DFT results

With PET-MAD-S 1.6 (machine-learned potential), we obtain for In3AlN4 [P-43m] a volume of the conventional unit cell of 112.9 Å³ and a number of formula units Z of 1. With r²SCAN+rVV10, we obtain for IrSe2F [P3m1] a unit-cell volume (Z = 1) of 79.84 Å³. With rMS-RPBEl, we obtain for W3Pd2 [I4/mmm] a volume of the conventional unit cell of 152.1 Å³, a number of atoms in the cell of 10 and a volume per atom of 15.21 Å³. Calculations on C15H7Cl2N4O2 [P21/c] with rVV10 yield a conventional cell volume of 1358 Å³, a number of formula units Z of 4 and a volume per atom of 11.32 Å³. With EAM (force field), we obtain for CoNi3 [P63/mmc] a volume of the unit cell of 88.09 Å³ and a number of atoms in the cell of 8. Calculations on BeSnPAs [Cc] with LAK yield a cell volume V (Z = 4) of 347.8 Å³ and a volume per atom of 21.74 Å³. Calculations on YHSe [P63/mmc] with PBE yield a unit cell volume of 100.7 Å³ and a number of atoms in the cell of 6. Calculations on Cu4Ag2Al9 [C2/m] with PET-MAD-S 1.6 (machine-learned potential) yield a unit cell volume (Z = 2) of 442.1 Å³ and a volume per atom of 14.74 Å³. Calculations on Ni3In2Se2 [R-3m] with r²SCAN+rVV10 yield a conventional cell volume (hexagonal axes, Z = 3) of 353.4 Å³. Calculations on diamond-cubic germanium [Fd-3m] with GFN1-xTB (tight binding) yield a volume of the unit cell of 195.0 Å³, a number of atoms in the cell of 8 and a volume per atom of 24.38 Å³. With r2SCAN, we obtain for NaYSi2O6 [P21/c] a volume of the unit cell of 531.6 Å³ and a number of atoms in the cell of 40. Calculations on GaGe3Te [R-3m] with r²SCAN+D4 yield a volume of the unit cell (hexagonal axes, 30 atoms) of 770.4 Å³. Calculations on Gd2Zr2O7 [Fd-3m] with r2SCAN yield a volume of the conventional unit cell (Z = 8) of 1182 Å³. With rVV10, we obtain for Pt2PdSe6 [P-31m] a volume of the conventional unit cell of 193.6 Å³ and a number of atoms in the cell of 9. With r2SCAN, we obtain for Mn2Ni3Pt3 [Pmmm] a conventional cell volume (8 atoms) of 105.6 Å³. Calculations on Ba3Zn9In2 [Immm] with r2SCAN yield a volume of the unit cell of 653.2 Å³ and a number of formula units Z of 2. Calculations on Au3BiS4 [I-42m] with r²SCAN+SOC yield a volume of the unit cell (16 atoms) of 387.2 Å³. Calculations on Hf2SeS2 [P3m1] with vdW-DF-cx yield a volume of the unit cell (5 atoms) of 103.6 Å³ and a volume per atom of 20.72 Å³. With HSE06, we obtain for Cd3HgSeTe3 [Cm] a cell volume V of 539.9 Å³ and a number of formula units Z of 2. With HSE12s+SOC, we obtain for LaCo2Ge2 [I4/mmm] a conventional cell volume of 168.5 Å³ and a number of atoms in the cell of 10. Calculations on CsYCdSe3 [Cmcm] with r²SCAN+rVV10 yield a cell volume V of 745.2 Å³ and a number of formula units Z of 4. Calculations on cesium lithium sulfate [Pnma] with LDA yield a unit cell volume (28 atoms) of 417.8 Å³. With PBE, we obtain for Hg2SSe [P3m1] a cell volume V of 115.7 Å³ and a number of formula units Z of 1. Calculations on SrCoN [P42/mmc] with r2SCAN yield a conventional cell volume of 101.3 Å³, a number of formula units Z of 2 and a volume per atom of 16.89 Å³.